Simulation summary

Formula  Symmetry  Theory  Result
Fe2P-type zirconium(IV) oxide  -  r²SCAN  volume of the unit cell (9 atoms) 89.91 Å³
tetragonal Ba₂Ga  I4/mmm  r2SCAN+rVV10  volume of the unit cell 256.0 Å³; number of formula units Z 2